Computed values

Compound  Symmetry  System  Functional  Remark  Result
AgZnPO4  P21/c  Mn on Zn's site  HSE06 hybrid DFT  further charges may be stable  (+/0) defect level above the top of the valence band 0.42 eV; (+/0) defect level below the bottom of the conduction band 3.17 eV
ordered Mg0.25Cd0.75S  P-43m, No. 215  sulfur on the cadmium site (SCd)  HSE06 hybrid DFT  -  (2+/+) defect level above the top of the valence band 0.25 eV; (2+/+) defect level below the bottom of the conduction band 2.44 eV; (+/0) defect level above the top of the valence band 1.00 eV; (+/0) defect level below the bottom of the conduction band 1.70 eV; (0/-) defect level above the top of the valence band 1.88 eV; (0/-) defect level below the bottom of the conduction band 0.82 eV
Mg2InSbN4  Pmn21  Al on Mg's site  HSE06 hybrid DFT  -  (+/0) defect level above the top of the valence band 2.21 eV; (+/0) defect level below the bottom of the conduction band 0.03 eV
CdInPSe  R3m  C on P's site  DD-RSH-CAM  -  (0/-) defect level above the top of the valence band 0.05 eV; (0/-) defect level below the bottom of the conduction band 1.51 eV
scheelite-type LuVO4  -  molybdenum-for-vanadium substitution (Mo_V)  r²SCAN with HSE06 band edges  further charges may be stable  (+/0) defect level above the top of the valence band 3.27 eV; (+/0) defect level below the bottom of the conduction band 0.90 eV
KGaH4  Pnma  H vacancy, site 8d at 0.08 0.02 0.82  r²SCAN with HSE06 band edges  further charges may be stable  (+/0) defect level above the top of the valence band 3.87 eV; (+/0) defect level below the bottom of the conduction band 2.37 eV; (0/-) defect level above the top of the valence band 4.29 eV; (0/-) defect level below the bottom of the conduction band 1.96 eV
CuGa2AsSe2  I-4m2  Cu vacancy  DD-RSH-CAM  -  (0/-) defect level above the top of the valence band 0.05 eV; (0/-) defect level below the bottom of the conduction band 1.14 eV
B2 Bi1 F1 O4  P32, No. 145  nitrogen-for-oxygen substitution (NO), site 3a at 0.15 0.35 0.6  HSE06 hybrid DFT  -  (+/0) defect level above the top of the valence band 0.61 eV; (+/0) defect level below the bottom of the conduction band 5.34 eV; (0/-) defect level above the top of the valence band 1.95 eV; (0/-) defect level below the bottom of the conduction band 4.00 eV
C8H7KO2S  P21/c, No. 14  vacant oxygen site (VO)  HSE06 hybrid DFT  -  (2+/+) defect level above the top of the valence band 0.39 eV; (2+/+) defect level below the bottom of the conduction band 3.92 eV; (+/0) defect level above the top of the valence band 1.80 eV; (+/0) defect level below the bottom of the conduction band 2.51 eV; (0/-) defect level above the top of the valence band 3.63 eV; (0/-) defect level below the bottom of the conduction band 0.68 eV
SrCa5S6  C2/m  S vacancy, site 8j at 0.24 0.33 0.75  r²SCAN with HSE06 band edges  further charges may be stable  (2+/+) defect level above the top of the valence band 1.74 eV; (2+/+) defect level below the bottom of the conduction band 1.69 eV; (+/0) defect level above the top of the valence band 2.89 eV; (+/0) defect level below the bottom of the conduction band 0.54 eV
wurtzite ZnSe  -  interstitial zinc (Zn_i)  r²SCAN with HSE06 band edges  further charges may be stable  (2+/+) defect level above the top of the valence band 1.39 eV; (2+/+) defect level below the bottom of the conduction band 1.07 eV; (+/0) defect level above the top of the valence band 1.77 eV; (+/0) defect level below the bottom of the conduction band 0.69 eV
Ba1 S3 Te1  Pnma, No. 62  vacant tellurium site (VTe)  r²SCAN+rVV10 with HSE06 band edges  -  (2+/+) defect level above the top of the valence band 0.39 eV; (2+/+) defect level below the bottom of the conduction band 2.29 eV; (+/0) defect level above the top of the valence band 0.79 eV; (+/0) defect level below the bottom of the conduction band 1.90 eV; (0/2-) defect level above the top of the valence band 1.92 eV; (0/2-) defect level below the bottom of the conduction band 0.76 eV